Simulation summary

Task: estimate the r2SCAN result for NiAuCu2 (No. 160).
Answer: density 12.18 g/cc, mean nearest-neighbor separation 2.530 angstrom, unit-cell edge length a 2.689 angstrom, c-axis length 25.02 angstrom and avg. NN distance at the Cu site (12 neighbors) 2.618 angstrom